Calculated properties

- WC-type ZrTe: r2SCAN+rVV10 localised surface plasmon Q factor (−ε_1/ε_2) for 555 nm light 0.00, reflectance R at λ = 555 nm 44 %, visible light transmission (VLT) at 10 nm film thickness 31 %, ΔR between polarizations at 555 nm 4 points